First-principles data

[r2SCAN meta-GGA] Rb2KCdH5 (I4/mcm): distance to the convex hull = 14 meV atom⁻¹, cohesion energy = 1.91 eV/atom, crystallographic density Dx = 2.91 g/cc
[r2SCAN meta-GGA] tetragonal Zr2RhZn (P4/mmm, tetragonal): ΔEf = -0.55 eV/atom
[r2SCAN with HSE06 band edges] celestine (SrSO4) (Pnma) (remark: only lower bounds): p-type pinning level above the valence band edge = 1.20 eV, EC − EF at the n-type dopability limit = 2.49 eV
[r2SCAN with HSE06 band edges] monoclinic TiAs2O7 (titanium pyroarsenate) (C2/c, monoclinic), Mo_{As} (remark: further charges may be stable): (+/0) level relative to the valence band maximum = 3.76 eV, (+/0) level's depth below the conduction band minimum = 0.82 eV
[HSE06 hybrid DFT] ScCuIn (P63/mmc): lowest ω_opt(Γ) (< 0 if imaginary) = 38.54 cm^-1
[HSE06 hybrid DFT] Ta6Cd3Ag (Amm2): DOS within ~0.2 eV of EF = 0.372 states/eV per atom
[r2SCAN+rVV10] triclinic ReClF3 (P-1, triclinic): electron effective mass m* = 6.90 m_e
[DFT (PBEsol)] orthorhombic Ba4BiSbO8 (Cmmm, orthorhombic): lowest ω_opt(Γ) (< 0 if imaginary) = -100.5 cm^-1, mean clamped-ion dielectric constant = 4.989, n_avg (long-wavelength limit, mean over directions) = 2.233